Mn4HfB2 [Cmmm] by r2SCAN => energy of formation -0.35 eV per atom
PbSO4 [Pnma] by r2SCAN+rVV10 => energy of formation -1.60 eV per atom [expt.: formation enthalpy -219.5 kcal/mol (single crystal, 298 K)]
ZnHf5Sb3 [P6_3/mcm] by r2SCAN => energy of formation -0.57 eV per atom
Ti6O [P-31m] by HSE06 => energy of formation -0.86 eV per atom